Computed values

According to r²SCAN with spin–orbit coupling, holes in Sr3Sn2O7 [No. 63] (remark: The holes are so heavy that they may hop rather than move in bands, which the calculation assumes) has a S at carrier concentration 1e+18 cm⁻³ and T = 900 K of 849 μV/K, a S at carrier concentration 1e+19 cm⁻³ and T = 900 K of 651 μV/K, a S at carrier concentration 1e+20 cm⁻³ and T = 900 K of 452 μV/K and a S at carrier concentration 1e+21 cm⁻³ and T = 900 K of 254 μV/K.
At the r²SCAN with spin–orbit coupling level, holes in Zn2AlO2N [Cmc21] shows a S at carrier concentration 1e+18 cm⁻³ and T = 900 K of 837 μV/K, a S at carrier concentration 1e+19 cm⁻³ and T = 900 K of 639 μV/K, a S at carrier concentration 1e+20 cm⁻³ and T = 900 K of 442 μV/K and a S at carrier concentration 1e+21 cm⁻³ and T = 900 K of 257 μV/K.
According to HSE06 with spin–orbit coupling, holes in Y2(CN2)3 [No. 12] has a S at carrier concentration 1e+18 cm⁻³ and T = 900 K of 754 μV/K, a S at carrier concentration 1e+19 cm⁻³ and T = 900 K of 556 μV/K, a S at carrier concentration 1e+20 cm⁻³ and T = 900 K of 359 μV/K and a S at carrier concentration 1e+21 cm⁻³ and T = 900 K of 171 μV/K.
At the HSE06 with spin–orbit coupling level, holes in antiperovskite Y3InC shows a S at carrier concentration 1e+18 cm⁻³ and T = 900 K of -20 μV/K, a S at carrier concentration 1e+19 cm⁻³ and T = 900 K of -18 μV/K, a S at carrier concentration 1e+20 cm⁻³ and T = 900 K of 7 μV/K and a S at carrier concentration 1e+21 cm⁻³ and T = 900 K of 92 μV/K.
According to HSE06 with spin–orbit coupling, holes in TiNb2O7 [No. 8] (remark: The holes are so heavy that they may hop rather than move in bands, which the calculation assumes) has a S at carrier concentration 1e+18 cm⁻³ and T = 900 K of 766 μV/K, a S at carrier concentration 1e+19 cm⁻³ and T = 900 K of 568 μV/K, a S at carrier concentration 1e+20 cm⁻³ and T = 900 K of 369 μV/K and a S at carrier concentration 1e+21 cm⁻³ and T = 900 K of 167 μV/K.
At the HSE06 with spin–orbit coupling level, holes in CuGaTeSe [I212121] shows a S at carrier concentration 1e+18 cm⁻³ and T = 900 K of 626 μV/K, a S at carrier concentration 1e+19 cm⁻³ and T = 900 K of 432 μV/K, a S at carrier concentration 1e+20 cm⁻³ and T = 900 K of 247 μV/K and a S at carrier concentration 1e+21 cm⁻³ and T = 900 K of 113 μV/K.
According to HSE06 with spin–orbit coupling, electrons in Rb3PdH5 [P4/mbm] has a S at carrier concentration 1e+18 cm⁻³ and T = 900 K of -770 μV/K, a S at carrier concentration 1e+19 cm⁻³ and T = 900 K of -571 μV/K, a S at carrier concentration 1e+20 cm⁻³ and T = 900 K of -373 μV/K and a S at carrier concentration 1e+21 cm⁻³ and T = 900 K of -178 μV/K.
At the r²SCAN with spin–orbit coupling level, holes in In3AsTeSe2 [Cm] (remark: The undoped crystal's own electrons and holes change the coefficient by 10 μV/K or more up to 10¹⁹ per cm³ at 900 K, and the second set's often at heavier doping and lower temperature too. Those values hang on the gap, and on giving electrons and holes the same relaxation time. r2SCAN usually makes a gap too narrow. HSE06 gives these bands a gap of 1.10 eV) shows a S at carrier concentration 1e+18 cm⁻³ and T = 900 K of 54 μV/K, a S at carrier concentration 1e+19 cm⁻³ and T = 900 K of 457 μV/K, a S at carrier concentration 1e+20 cm⁻³ and T = 900 K of 277 μV/K and a S at carrier concentration 1e+21 cm⁻³ and T = 900 K of 87 μV/K.
According to r²SCAN with spin–orbit coupling, holes in Bi4MgO8 [No. 2] (remark: The undoped crystal's own electrons and holes change the coefficient by 10 μV/K or more up to 10¹⁹ per cm³ at 900 K, and the second set's often at heavier doping and lower temperature too. Those values hang on the gap, and on giving electrons and holes the same relaxation time. r2SCAN usually makes a gap too narrow. HSE06 gives these bands a gap of 1.68 eV) has a S at carrier concentration 1e+18 cm⁻³ and T = 900 K of 275 μV/K, a S at carrier concentration 1e+19 cm⁻³ and T = 900 K of 572 μV/K, a S at carrier concentration 1e+20 cm⁻³ and T = 900 K of 384 μV/K and a S at carrier concentration 1e+21 cm⁻³ and T = 900 K of 190 μV/K.
At the r²SCAN with spin–orbit coupling level, holes in Ag2SO3 [P21/c] shows a S at carrier concentration 1e+18 cm⁻³ and T = 900 K of 762 μV/K, a S at carrier concentration 1e+19 cm⁻³ and T = 900 K of 564 μV/K, a S at carrier concentration 1e+20 cm⁻³ and T = 900 K of 366 μV/K and a S at carrier concentration 1e+21 cm⁻³ and T = 900 K of 176 μV/K.
According to r²SCAN with spin–orbit coupling, holes in Ga2Se3 [No. 109] has a S at carrier concentration 1e+18 cm⁻³ and T = 900 K of 686 μV/K, a S at carrier concentration 1e+19 cm⁻³ and T = 900 K of 489 μV/K, a S at carrier concentration 1e+20 cm⁻³ and T = 900 K of 298 μV/K and a S at carrier concentration 1e+21 cm⁻³ and T = 900 K of 134 μV/K.
At the HSE level, electrons in NaHoS2 [No. 166] shows a S at carrier concentration 1e+18 cm⁻³ and T = 900 K of -674 μV/K, a S at carrier concentration 1e+19 cm⁻³ and T = 900 K of -476 μV/K, a S at carrier concentration 1e+20 cm⁻³ and T = 900 K of -282 μV/K and a S at carrier concentration 1e+21 cm⁻³ and T = 900 K of -114 μV/K.
According to HSE06 with spin–orbit coupling, holes in Ba3Mo2O9 [No. 167] (remark: The holes are so heavy that they may hop rather than move in bands, which the calculation assumes) has a S at carrier concentration 1e+18 cm⁻³ and T = 900 K of 806 μV/K, a S at carrier concentration 1e+19 cm⁻³ and T = 900 K of 608 μV/K, a S at carrier concentration 1e+20 cm⁻³ and T = 900 K of 410 μV/K and a S at carrier concentration 1e+21 cm⁻³ and T = 900 K of 212 μV/K.
According to HSE06 with spin–orbit coupling, holes in SrWN3 [P1] has a S at carrier concentration 1e+18 cm⁻³ and T = 900 K of 774 μV/K, a S at carrier concentration 1e+19 cm⁻³ and T = 900 K of 576 μV/K, a S at carrier concentration 1e+20 cm⁻³ and T = 900 K of 378 μV/K and a S at carrier concentration 1e+21 cm⁻³ and T = 900 K of 179 μV/K.
According to HSE06 with spin–orbit coupling, electrons in Ca3GaAs3 [Pnma] has a S at carrier concentration 1e+18 cm⁻³ and T = 900 K of -570 μV/K, a S at carrier concentration 1e+19 cm⁻³ and T = 900 K of -391 μV/K, a S at carrier concentration 1e+20 cm⁻³ and T = 900 K of -198 μV/K and a S at carrier concentration 1e+21 cm⁻³ and T = 900 K of -48 μV/K.
According to HSE06 with spin–orbit coupling, electrons in Zn2BeO3 [No. 44] has a S at carrier concentration 1e+18 cm⁻³ and T = 900 K of -497 μV/K, a S at carrier concentration 1e+19 cm⁻³ and T = 900 K of -301 μV/K and a S at carrier concentration 1e+20 cm⁻³ and T = 900 K of -128 μV/K.
At the HSE06 with spin–orbit coupling level, electrons in Cs3PtH5 [P4/mbm] shows a S at carrier concentration 1e+18 cm⁻³ and T = 900 K of -680 μV/K, a S at carrier concentration 1e+19 cm⁻³ and T = 900 K of -482 μV/K, a S at carrier concentration 1e+20 cm⁻³ and T = 900 K of -286 μV/K and a S at carrier concentration 1e+21 cm⁻³ and T = 900 K of -105 μV/K.
According to HSE06 with spin–orbit coupling, holes in double perovskite NaLaMgTeO6 has a S at carrier concentration 1e+18 cm⁻³ and T = 900 K of 842 μV/K, a S at carrier concentration 1e+19 cm⁻³ and T = 900 K of 644 μV/K, a S at carrier concentration 1e+20 cm⁻³ and T = 900 K of 445 μV/K and a S at carrier concentration 1e+21 cm⁻³ and T = 900 K of 249 μV/K.
According to r²SCAN with spin–orbit coupling, electrons in MgCdGe2P4 [I-4] has a S at carrier concentration 1e+18 cm⁻³ and T = 900 K of -717 μV/K, a S at carrier concentration 1e+19 cm⁻³ and T = 900 K of -519 μV/K, a S at carrier concentration 1e+20 cm⁻³ and T = 900 K of -324 μV/K and a S at carrier concentration 1e+21 cm⁻³ and T = 900 K of -150 μV/K.
At the r²SCAN with spin–orbit coupling level, electrons in ZrSiS [P4/nmm] (remark: The undoped crystal's own electrons and holes change the coefficient by 10 μV/K or more up to 10²⁰ per cm³ at 300 K, up to 10²¹ at 600 K and up to 10²¹ at 900 K, and the second set's often at heavier doping and lower temperature too. Those values, of which some even have their sign reversed, hang on the overlap, and on giving electrons and holes the same relaxation time. r2SCAN can close a real gap) shows a S at carrier concentration 1e+18 cm⁻³ and T = 900 K of 20 μV/K and a S at carrier concentration 1e+19 cm⁻³ and T = 900 K of 19 μV/K.
According to r²SCAN with spin–orbit coupling, electrons in LiH2PO2 [No. 12] has a S at carrier concentration 1e+18 cm⁻³ and T = 900 K of -731 μV/K, a S at carrier concentration 1e+19 cm⁻³ and T = 900 K of -533 μV/K, a S at carrier concentration 1e+20 cm⁻³ and T = 900 K of -336 μV/K and a S at carrier concentration 1e+21 cm⁻³ and T = 900 K of -154 μV/K.
According to r²SCAN with spin–orbit coupling, electrons in Ba2BiInS5 [Cmc21] has a S at carrier concentration 1e+18 cm⁻³ and T = 900 K of -675 μV/K, a S at carrier concentration 1e+19 cm⁻³ and T = 900 K of -476 μV/K, a S at carrier concentration 1e+20 cm⁻³ and T = 900 K of -278 μV/K and a S at carrier concentration 1e+21 cm⁻³ and T = 900 K of -87 μV/K.
At the r²SCAN with spin–orbit coupling level, electrons in wurtzite-stannite Cu2HgSiS4 (remark: The undoped crystal's own electrons and holes change the coefficient by 10 μV/K or more up to 10¹⁸ per cm³ at 900 K, and the second set's often at heavier doping and lower temperature too. Those values hang on the gap, and on giving electrons and holes the same relaxation time. r2SCAN usually makes a gap too narrow. HSE06 gives these bands a gap of 1.64 eV) shows a S at carrier concentration 1e+18 cm⁻³ and T = 900 K of -373 μV/K, a S at carrier concentration 1e+19 cm⁻³ and T = 900 K of -275 μV/K and a S at carrier concentration 1e+20 cm⁻³ and T = 900 K of -132 μV/K.
At the HSE06 with spin–orbit coupling level, electrons in ScF3 [No. 191] shows a S at carrier concentration 1e+18 cm⁻³ and T = 900 K of -809 μV/K, a S at carrier concentration 1e+19 cm⁻³ and T = 900 K of -610 μV/K, a S at carrier concentration 1e+20 cm⁻³ and T = 900 K of -412 μV/K and a S at carrier concentration 1e+21 cm⁻³ and T = 900 K of -215 μV/K.
According to r²SCAN with spin–orbit coupling, holes in B20 RhSn (remark: The undoped crystal's own electrons and holes change the coefficient by 10 μV/K or more up to 10²¹ per cm³ at 300 K, up to 10²¹ at 600 K and up to 10²¹ at 900 K, and the second set's often at heavier doping and lower temperature too. Those values hang on the overlap, and on giving electrons and holes the same relaxation time. HSE06 gives these bands no gap) has a S at carrier concentration 1e+18 cm⁻³ and T = 900 K of 30 μV/K, a S at carrier concentration 1e+19 cm⁻³ and T = 900 K of 30 μV/K, a S at carrier concentration 1e+20 cm⁻³ and T = 900 K of 33 μV/K and a S at carrier concentration 1e+21 cm⁻³ and T = 900 K of 50 μV/K.
According to r²SCAN with spin–orbit coupling, electrons in Na5P3O10 [C2/c] has a S at carrier concentration 1e+18 cm⁻³ and T = 900 K of -550 μV/K, a S at carrier concentration 1e+19 cm⁻³ and T = 900 K of -353 μV/K and a S at carrier concentration 1e+20 cm⁻³ and T = 900 K of -167 μV/K.
At the r²SCAN with spin–orbit coupling level, holes in Ba4As2S [No. 122] shows a S at carrier concentration 1e+18 cm⁻³ and T = 900 K of 706 μV/K, a S at carrier concentration 1e+19 cm⁻³ and T = 900 K of 514 μV/K, a S at carrier concentration 1e+20 cm⁻³ and T = 900 K of 317 μV/K and a S at carrier concentration 1e+21 cm⁻³ and T = 900 K of 126 μV/K.
According to r²SCAN with spin–orbit coupling, holes in SrInTaO5 [No. 15] has a S at carrier concentration 1e+18 cm⁻³ and T = 900 K of 796 μV/K, a S at carrier concentration 1e+19 cm⁻³ and T = 900 K of 598 μV/K, a S at carrier concentration 1e+20 cm⁻³ and T = 900 K of 400 μV/K and a S at carrier concentration 1e+21 cm⁻³ and T = 900 K of 202 μV/K.
At the r²SCAN with spin–orbit coupling level, electrons in CsBrO3 [No. 160] shows a S at carrier concentration 1e+18 cm⁻³ and T = 900 K of -693 μV/K, a S at carrier concentration 1e+19 cm⁻³ and T = 900 K of -496 μV/K, a S at carrier concentration 1e+20 cm⁻³ and T = 900 K of -305 μV/K and a S at carrier concentration 1e+21 cm⁻³ and T = 900 K of -150 μV/K.
According to HSE06 with spin–orbit coupling, holes in TiS2 [No. 186] has a S at carrier concentration 1e+18 cm⁻³ and T = 900 K of 178 μV/K, a S at carrier concentration 1e+19 cm⁻³ and T = 900 K of 349 μV/K, a S at carrier concentration 1e+20 cm⁻³ and T = 900 K of 232 μV/K and a S at carrier concentration 1e+21 cm⁻³ and T = 900 K of 94 μV/K.
According to HSE06 with spin–orbit coupling, holes in Ag4TiSe4 [No. 121] has a S at carrier concentration 1e+18 cm⁻³ and T = 900 K of 735 μV/K, a S at carrier concentration 1e+19 cm⁻³ and T = 900 K of 537 μV/K, a S at carrier concentration 1e+20 cm⁻³ and T = 900 K of 340 μV/K and a S at carrier concentration 1e+21 cm⁻³ and T = 900 K of 159 μV/K.
According to r²SCAN with spin–orbit coupling, holes in BeGeSb2 [I-42d] (remark: The undoped crystal's own electrons and holes change the coefficient by 10 μV/K or more up to 10¹⁹ per cm³ at 300 K, up to 10¹⁹ at 600 K and up to 10²⁰ at 900 K, and the second set's often at heavier doping and lower temperature too. Those values hang on the gap, and on giving electrons and holes the same relaxation time. r2SCAN usually makes a gap too narrow. HSE06 gives these bands a gap of 0.36 eV) has a S at carrier concentration 1e+18 cm⁻³ and T = 900 K of 26 μV/K, a S at carrier concentration 1e+19 cm⁻³ and T = 900 K of 51 μV/K and a S at carrier concentration 1e+20 cm⁻³ and T = 900 K of 143 μV/K.